Simulation summary

We ran r2SCAN on hexagonal ZrAsH [P-6m2] and found that its magnetic moment per formula unit is 0.00 μB.
When monoclinic MgCaK3SbO6 [C2] is calculated with r2SCAN, the magnetic moment is 0.00 μB per formula unit.
We ran r2SCAN+U on triclinic Np2Li6O7 [P-1] and found that its net moment per formula unit is 0.00 μB.
When triclinic S2O4Cl2 [P1] is calculated with rev-vdW-DF2, the net magnetic moment is 0.00 μB/formula unit.